triclinic nickel hydrazinium sulfate(001) slab [P-1, triclinic], H termination above H and 2 O
functional: r²SCAN+U+rVV10
surface energy σ: 0.37 J/m^2

beta-SO3 [P21/c], (001) surface
functional: r2SCAN
surface energy σ: 0.03 J/m^2

tetragonal Cu2CdO4(114) slab [I4_1/amd, tetragonal]
functional: r²SCAN+U
remark: may be polar
surface energy σ: 1.03 J/m^2

HfOsGe [P-62m], (11-21) surface
functional: r2SCAN
surface energy σ: 1.81 J/m^2

hexagonal YPt2In(10-10) slab [P6_3/mmc, hexagonal]
functional: r2SCAN
surface energy σ: 1.38 J/m^2

hexagonal Li2MgB3(20-21) slab [P6_3/mmc, hexagonal]
functional: r²SCAN+rVV10
surface energy σ: 1.14 J/m^2

tetragonal ZrCo2Si2(105) slab [I4/mmm, tetragonal], no spin
functional: r2SCAN
surface energy σ: 2.30 J/m^2

Zr2W3Si [P4332], (310) surface
functional: r2SCAN
surface energy σ: 2.61 J/m^2